{"compound": "Lu2CdSe4", "space_group": "Fd-3m", "method": "r2SCAN+rVV10", "centre of gravity of the occupied Se 4p states with respect to the top of the valence band [eV]": -2.03}
{"compound": "C₁₆H₁₈", "space_group": "C2/c", "method": "DFT-HSE06", "calculated band gap [eV]": 4.78}
{"compound": "CaPtO₃", "space_group": "Pnma", "system": "300 K", "method": "DFT-r2SCAN", "median mean free path (MFP) of heat-conducting phonons [nm]": 27, "median group velocity of heat-carrying phonons [km s⁻¹]": 3.1, "κ-weighted median phonon relaxation time [ps]": 6.7}
{"compound": "Pa2NpO7", "space_group": "R-3m", "method": "DFT-r2SCAN", "size of the spin moment per neptunium atom with spin-orbit interaction included [Bohr magnetons]": 2.52, "spin contribution to the total magnetic moment with SOC [μB per formula unit]": 2.87}
{"compound": "CaBiO₃", "space_group": "R3̄", "method": "DFT-r2SCAN", "imaginary part of the dielectric constant due to interband transitions at 3 eV": 1.5, "imaginary part of the dielectric constant due to interband transitions at 5 eV": 2.9}
{"compound": "Hf₃N₂", "space_group": "R3m", "method": "AM05", "remark": "doubtful: it includes the strain energy of another functional's geometry", "ΔHf [eV atom⁻¹]": -1.42}
{"compound": "Zn₃V₉O₁₆", "space_group": "C2", "method": "r2SCAN+U", "stiffness coefficient c11 [GPa]": 268, "stiffness coefficient c12 [GPa]": 153, "stiffness coefficient c13 [GPa]": 153, "stiffness coefficient c22 [GPa]": 265, "stiffness coefficient c23 [GPa]": 153, "stiffness coefficient c33 [GPa]": 261}
{"compound": "NaOsCl₅", "space_group": "C2/c", "method": "r2SCAN+rVV10", "E_hull [meV per atom]": 80, "cohesive energy Ec [eV atom⁻¹]": 3.35, "theoretical density [g/cm³]": 3.83, "ΔEf with SOC [eV atom⁻¹]": -1.034}
{"compound": "Bi5Ge2O12", "space_group": "C2/m", "method": "DFT-r2SCAN", "volume per atom [Å³ per atom]": 13.9}
{"compound": "ordered K₀.₅Li₀.₅BeAs", "space_group": "P3̄m1", "method": "DFT-HSE06", "calculated Eg^dir [eV]": 2.25, "calculated Eg (with SOC) [eV]": 1.86}
{"compound": "(101̄2) BaMg₅Bi₄ surface", "space_group": "P3̄m1", "system": "Mg termination above Mg and Bi, from the bulk band edges", "method": "r2SCAN+rVV10", "surface ionization potential (IP) [eV]": 3.73}
{"compound": "YSc2Te4", "space_group": "C2/m", "system": "(001) surface, 12.8 Å film", "method": "DFT-HSE06", "density of states N(E) averaged over approximately EF ± 0.2 eV [states/eV per atom]": 0.443}